Simulation summary

With the RPA on the bulk modulus (on r²SCAN's orbitals), we obtain for Nb3N2 (Immm) a bulk modulus in the random-phase approximation of 276 GPa.